Crystal  Space group  System  Theory  Result
MgBeS2  Cm  at 600 K  r2SCAN  lattice thermal conductivity (a) 8.0 W/(m K); lattice thermal conductivity (b) 11 W/(m K); lattice thermal conductivity (c) 9.1 W/(m K)
tetragonal AsLaY  #139  -  r2SCAN+rVV10  energy of formation -1.1 eV/atom
triclinic Na2Mg(SO4)2·16H2O  #2  -  r2SCAN+rVV10  energy above hull 3 meV/atom; cohesive energy 3.80 eV/atom; density 1.68 g/cm³
monoclinic F6KTl2Tm  #14  -  r2SCAN  electron density of states mass 0.91 m_e; effective density of conduction states at 300 K 2.2e+19 per cm³; distance to the next conduction band 0.00 eV